First-principles data

At the r2SCAN with HSE06 band edges level, a Li atom occupying a Zn lattice site in Zn4P6ON12 (space group I-43m) shows a number of unpaired electrons (q = 0) of 1 and a number of unpaired electrons (q = -1) of 0.00.
At the r2SCAN with HSE06 band edges level, Cl on S's site in Cu2S (space group P43212) shows a number of unpaired electrons (q = +1) of 0.00, a number of unpaired electrons (q = 0) of 1 and a number of unpaired electrons (q = -1) of 0.00.
According to r2SCAN with HSE06 band edges, a missing C atom in Al4CO4 (aluminum tetraoxycarbide) (space group Cmc2_1) (remark: further charges may be stable) has a number of unpaired electrons (q = +2) of 0.00, a number of unpaired electrons (q = +1) of 1, a number of unpaired electrons (q = 0) of 0.00 and a number of unpaired electrons (q = -1) of 1.
At the r2SCAN with HSE06 band edges level, P on S's site in Be2SeS (space group I-42d) shows a number of unpaired electrons (q = +1) of 0.00, a number of unpaired electrons (q = 0) of 1 and a number of unpaired electrons (q = -1) of 0.00.
According to r2SCAN with HSE06 band edges, a Se antisite on the Zn site in ordered ZnSe0.5S0.5 (space group R3m) (site at 0 0 0, multiplicity 3, Wyckoff letter a) (remark: further charges may be stable) has a number of unpaired electrons (q = +2) of 0.00, a number of unpaired electrons (q = +1) of 1, a number of unpaired electrons (q = 0) of 0.00 and a number of unpaired electrons (q = -2) of 0.00.
At the r2SCAN with HSE06 band edges level, Al on Ti's site in Ti(SeO3)2 (space group P21/c) shows a number of unpaired electrons (q = +1) of 0.00, a number of unpaired electrons (q = 0) of 1 and a number of unpaired electrons (q = -1) of 0.00.
According to r2SCAN with HSE06 band edges, a H interstitial in Pd2La2O5 (space group P4_2/m) has a number of unpaired electrons (q = +1) of 0.00 and a number of unpaired electrons (q = -1) of 2.
According to r2SCAN with HSE06 band edges, Cl on O's site in Ca2SnO4 (space group Pbam) (site 4g at 0.23 0.05 0) has a number of unpaired electrons (q = +1) of 0.00 and a number of unpaired electrons (q = 0) of 1.
At the r2SCAN+rVV10 with HSE06 band edges level, a F antisite on the S site in SrSbS2F (space group P-1) (crystallographic site 2i, (x, y, z) = (0.22, 0.96, 0.19)) shows a number of unpaired electrons (q = +1) of 0.00, a number of unpaired electrons (q = 0) of 1 and a number of unpaired electrons (q = -1) of 0.00.
At the r2SCAN with HSE06 band edges level, a P atom occupying a S lattice site in Pt2KS3 (space group R-3m) shows a number of unpaired electrons (q = +1) of 0.00, a number of unpaired electrons (q = 0) of 1 and a number of unpaired electrons (q = -1) of 0.00.
According to r2SCAN+rVV10 with HSE06 band edges, a Ge atom occupying an As lattice site in As2TeSe2 (space group C2/m) (crystallographic site 4i, (x, y, z) = (0.3, 0, 0.86)) (remark: The perfect crystal gains by a distortion that a defect or a carrier set off in another calculation, so it is probably unstable at 0 K, and these numbers are for the undistorted form) has a number of unpaired electrons (q = +1) of 0.00, a number of unpaired electrons (q = 0) of 1 and a number of unpaired electrons (q = -1) of 0.00.
According to r2SCAN+rVV10 with HSE06 band edges, B on Si's site in SiS2 (space group P21/c) has a number of unpaired electrons (q = +1) of 0.00, a number of unpaired electrons (q = 0) of 1 and a number of unpaired electrons (q = -1) of 0.00.